First-principles data

Within DFT (PBEsol), monoclinic Hg2V2O7 in #12 (remark: without LO-TO splitting) is found to have a highest optical phonon frequency at Γ of 895 cm⁻¹.
Within DFT (r2SCAN), rhombohedral Y6TaO12 in #148 is found to have an in-plane (ab) hole effective mass of 7.7 m₀ and a m_h* (∥ c) of 6.7 m₀.
Within DFT-LDA, monoclinic Ag2Al in #15 is found to have a density of states within about 0.2 eV of the Fermi energy of 0.295 states/eV per atom.
The (11-1) surface plane of monoclinic Dy2GeO5 in #15 was studied in r2SCAN+rVV10, where its specific surface energy equals 1.41 J m⁻².